Computed values

InAlSb2 (space group R3m) (temperature: 600, bands: hse06, carriers: holes, doping: 19) was studied in strained cells' levels (r²SCAN, without spin-orbit coupling), where its holes' deformation potential equals 3.0 eV. BiScTe3 (space group Pnma) (temperature: 600, bands: hse06, carriers: holes, doping: 19) was studied in strained cells' levels (r²SCAN, without spin-orbit coupling), where its holes' deformation potential equals 0.9 eV. NbCoSn (space group F-43m) (temperature: 300, bands: hse06, carriers: holes, doping: 19) was studied in strained cells' levels (r²SCAN, without spin-orbit coupling), where its holes' deformation potential equals 1.3 eV.